DFT results

Q: What does r²SCAN give for NiPtSi (space group No. 156) (uniaxial strain ∥ [1-100]: +2.4%)?
A: The lattice constant a is 3.917 Å, the lattice constant c is 6.203 Å, the density is 11.54 g/cm³, the mean distance to the nearest neighbour is 2.317 Å, the shortest distance from Pt to its first shell of neighbours is 2.381 Å and the longest distance from Pt to its first shell of neighbours is 2.837 Å.